Calculated properties

Q: What does HSE06 give for SrCaSnPbTe4 (space group P2/m)?
A: The energy of mixing from SrCaSn2Te4 and SrCaPb2Te4 in the P2/m structure is -2.325 meV/atom.